Calculated properties

Task: estimate the r2SCAN result for CaLa2TiO6 (space group P2_1/c) (T = 300 K).
Answer: lattice thermal conductivity within one 100 nm grain (a) 2.2 W/(m K), lattice thermal conductivity within one 100 nm grain (b) 1.9 W/(m K) and lattice thermal conductivity within one 100 nm grain (c) 2.2 W/(m K)

Task: estimate the r²SCAN+rVV10 result for Mn2GeSe4 (space group I-42m) (T = 600 K).
Answer: lattice thermal conductivity within one 100 nm grain (a) 1.0 W/(m K), lattice thermal conductivity within one 100 nm grain (b) 1.0 W/(m K) and lattice thermal conductivity within one 100 nm grain (c) 1.8 W/(m K)

Task: estimate the r2SCAN result for gallium tantalate (GaTaO4) (space group Cmmm) (T = 300 K).
Answer: lattice thermal conductivity within one 100 nm grain (a) 8.6 W/(m K), lattice thermal conductivity within one 100 nm grain (b) 4.6 W/(m K) and lattice thermal conductivity within one 100 nm grain (c) 16 W/(m K)

Task: estimate the r2SCAN result for YbClF (space group P4/nmm) (T = 300 K).
Answer: lattice thermal conductivity within one 100 nm grain (a) 2.7 W/(m K), lattice thermal conductivity within one 100 nm grain (b) 2.7 W/(m K) and lattice thermal conductivity within one 100 nm grain (c) 1.1 W/(m K)

Task: estimate the r²SCAN+rVV10 result for ordered Ba3Sb0.5P1.5 (space group P2_1/m) (T = 600 K).
Answer: lattice thermal conductivity within one 100 nm grain (a) 0.43 W/(m K), lattice thermal conductivity within one 100 nm grain (b) 0.74 W/(m K) and lattice thermal conductivity within one 100 nm grain (c) 0.54 W/(m K)

Task: estimate the r2SCAN result for alpha-aluminium arsenate (T = 300 K).
Answer: lattice thermal conductivity within one 100 nm grain (a) 2.4 W/(m K), lattice thermal conductivity within one 100 nm grain (b) 2.4 W/(m K) and lattice thermal conductivity within one 100 nm grain (c) 4.8 W/(m K)

Q: What does r²SCAN+rVV10 give for BaGeAs2 (space group I-42d) (T = 300 K)?
A: The lattice thermal conductivity within one 100 nm grain (a) is 0.80 W/(m K), the lattice thermal conductivity within one 100 nm grain (b) is 0.80 W/(m K) and the lattice thermal conductivity within one 100 nm grain (c) is 0.47 W/(m K).

Task: estimate the r²SCAN+U result for NiPtHfO6 (space group P4_2nm) (T = 600 K).
Answer: lattice thermal conductivity within one 100 nm grain (a) 2.7 W/(m K), lattice thermal conductivity within one 100 nm grain (b) 2.7 W/(m K) and lattice thermal conductivity within one 100 nm grain (c) 2.1 W/(m K)

Task: estimate the r2SCAN result for Sr3P6O6N8 (space group P-3) (at 600 K).
Answer: lattice thermal conductivity within one 100 nm grain (a) 2.2 W/(m K), lattice thermal conductivity within one 100 nm grain (b) 2.2 W/(m K) and lattice thermal conductivity within one 100 nm grain (c) 1.1 W/(m K)

Q: What does r²SCAN+U give for MgFeGe2O6 (space group C2/c) (T = 600 K)?
A: The lattice thermal conductivity within one 100 nm grain (a) is 3.5 W/(m K), the lattice thermal conductivity within one 100 nm grain (b) is 3.1 W/(m K) and the lattice thermal conductivity within one 100 nm grain (c) is 4.7 W/(m K).

Q: What does r2SCAN give for CaLa2S2F4 (space group I4/mmm) (at 300 K)?
A: The lattice thermal conductivity within one 100 nm grain (a) is 3.4 W/(m K), the lattice thermal conductivity within one 100 nm grain (b) is 3.4 W/(m K) and the lattice thermal conductivity within one 100 nm grain (c) is 1.7 W/(m K).

Q: What does r2SCAN give for Mg2OSe (space group Pmmn) (T = 300 K)?
A: The lattice thermal conductivity within one 100 nm grain (a) is 5.2 W/(m K), the lattice thermal conductivity within one 100 nm grain (b) is 8.3 W/(m K) and the lattice thermal conductivity within one 100 nm grain (c) is 3.4 W/(m K).